Computed values

We ran PET-MAD-S 1.6 (machine-learned potential) on Mg4S4TeZn (Imm2) and found that its incompressibility is 55 GPa.
We ran r2SCAN+D4 on Tl2Cd2(SO4)3 (P213) and found that its incompressibility is 33 GPa.
When B2 AgMg is calculated with r2SCAN, the incompressibility is 72 GPa. In experiments on AgMg (Pm-3m), the bulk modulus is 67.6 GPa (beta', single crystal, 150 K, from single-crystal elastic constants).
When Ba2CdO3 (Immm) is calculated with r2SCAN, the incompressibility is 81 GPa.
We ran r2SCAN on BaF6Ge (R-3m) and found that its incompressibility is 49 GPa.
We ran r2SCAN on LiPd2Sn (Fm-3m) and found that its incompressibility is 120 GPa.
We ran r2SCAN on Fe3RuTa2 (P6_3/mmc) and found that its incompressibility is 198 GPa.
We ran PET-OMat-S (machine-learned potential) on V4Mo3Co (P4/mmm) and found that its incompressibility is 209 GPa.
When PtRhTa (P6_3/mmc) is calculated with HSE06, the incompressibility is 278 GPa.
When CSn2Zr6 (Fm-3m) is calculated with r2SCAN, the incompressibility is 123 GPa.
When SnYb2 (P6_3/mmc) is calculated with r2SCAN, the incompressibility is 45 GPa.
We ran r2SCAN+U on As2BaCo2O8 (P-3) and found that its incompressibility is 73 GPa.
When MgZnGe (Pnma) is calculated with r2SCAN, the incompressibility is 72 GPa.
When GeO4Si (Cmmm) is calculated with PET-OMAD-S (machine-learned potential), the incompressibility is 258 GPa.
When Fe4W (I4/mmm) is calculated with PET-OMat-S (machine-learned potential), the incompressibility is 191 GPa.
We ran r2SCAN on Mg2Pd3Sn2 (R3m) and found that its incompressibility is 103 GPa.
We ran HSE06 on ScInCdSe3 (Cmcm) (remark: doubtful: this method may have relaxed the cell to another structure than the given one) and found that its incompressibility is 19 GPa.
When Au2Cu5Si (I4/mmm) is calculated with r2SCAN, the incompressibility is 160 GPa.
We ran r2SCAN+rVV10 on Ba2P3Pd (P2_1/c) and found that its incompressibility is 59 GPa.
When CrS3Sb (Pnma) is calculated with r2SCAN+rVV10, the incompressibility is 49 GPa.
We ran r2SCAN on IrSiTe (Pbca) and found that its incompressibility is 146 GPa.
We ran r2SCAN on LaY2Ga6 (P6/mmm) and found that its incompressibility is 79 GPa.
We ran r2SCAN on As2Hf2O9 (C2/m) and found that its incompressibility is 82 GPa.
We ran r2SCAN on AgCo2Y2 (Cmmm) and found that its incompressibility is 75 GPa.